Calculated properties

Formula	Symmetry	Functional	M_tot (excl. 4f) [μB per formula unit]
monoclinic Pr2ZnMnO6	C2/m	r2SCAN+U	0.00
hexagonal NdVGe3	P6_3/mmc	r²SCAN	0.00